First-principles data

HSE06 predicts that K2EuIrO6 in Fm-3m has a computed band gap of 0.42 eV.